Calculated properties

compound & space group & theory & remark & result \\
\hline
Rb2CrBr4Cl2 & Cmme & r2SCAN+U+rVV10 & - & cell volume V (Z = 4) 1032 Å³; volume per atom 28.67 Å³ \\
NiCO3 & R-3c & vdW-DF3-opt2 & - & cell volume V (hexagonal axes, Z = 6) 267.3 Å³; volume per atom 8.910 Å³ \\
La4Ni3Ir & Pm & r²SCAN & - & cell volume V 217.0 Å³; number of atoms in the cell 8 \\
TiTa2Pt & Ama2 & r²SCAN & - & cell volume V 267.4 Å³; number of formula units Z 4 \\
Ta$_2$TiC$_2$ & Immm & GGA-PBEsol & doubtful: it relaxed to a cell whose proportions differ from the given one's by over 8% & cell volume V (10 atoms) 124.8 Å³; volume per atom 12.48 Å³ \\
CsHgIn2Sb3 & P42/mmc & r2SCAN+rVV10 & - & cell volume V (Z = 2) 521.5 Å³; volume per atom 37.25 Å³ \\
SiOS & Pnma & rev-vdW-DF2 & - & cell volume V (Z = 4) 217.2 Å³ \\
GdTe$_2$ & P4/nmm & MACE-MPA-0 (machine-learned potential) & - & cell volume V 177.1 Å³; number of formula units Z 2; volume per atom 29.52 Å³ \\
NpSr$_2$N$_3$ & Cmc2$_1$ & r²SCAN & - & cell volume V 419.3 Å³; number of atoms in the cell 24 \\
ZrSi$_5$C$_5$Sn & P3 & GGA-PBE & - & cell volume V (Z = 1) 153.3 Å³; volume per atom 12.78 Å³ \\
AlGaOs & I4mm & PET-OMat-S (machine-learned potential) & - & cell volume V (Z = 2) 85.32 Å³ \\
PtCr$_2$ & Fd-3m & HSE & - & cell volume V 296.8 Å³; number of atoms in the cell 24 \\
half-Heusler TiCoSb & F-43m & r2SCAN0 & - & cell volume V (12 atoms) 209.9 Å³ \\
HgLuNaF$_6$ & P3 & PBE0 & - & cell volume V (9 atoms) 110.5 Å³ \\
ordered Sn$_{0.5}$Ge$_{2.5}$N$_4$ & F-43m & r²SCAN & - & cell volume V 586.5 Å³; number of atoms in the cell 56 \\
Al$_2$Ru & I4/mmm & GGA-PBEsol & - & cell volume V 82.09 Å³; number of formula units Z 2 \\
U3Fe3Sb4 & I-43d & GGA-PBE & - & cell volume V 812.4 Å³; number of formula units Z 4 \\
CuSc$_2$O$_4$ & I4/mmm & r²SCAN & - & cell volume V 148.0 Å³; number of formula units Z 2 \\
Ti3VSi2Ge2 & Pmmm & GGA-PBE & - & cell volume V (8 atoms) 120.5 Å³ \\
PdNi$_4$N & C2/c & r²SCAN & - & cell volume V (24 atoms) 256.3 Å³ \\
CdI2-type HfSe$_2$ & - & PET-OMat-S+D3(BJ) (machine-learned potential) & - & cell volume V (3 atoms) 72.81 Å³ \\
VAl$_2$F$_9$ & P-3m1 & r2SCAN+U & - & cell volume V (12 atoms) 150.6 Å³ \\
Fe$_2$CuNaS$_4$ & Pc & r²SCAN & - & cell volume V 321.6 Å³; number of atoms in the cell 16 \\
PdNbTa$_{10}$ & P4/mmm & r²SCAN & - & cell volume V 212.3 Å³; number of formula units Z 1 \\